YS2 (#12) / r²SCAN / volume of the unit cell: 275.8 Å³ / number of atoms in the cell: 12
GaTa3Zn (#65) / PET-OMat-S (machine-learned potential) / volume of the unit cell (20 atoms): 334.0 Å³ / volume per atom: 16.70 Å³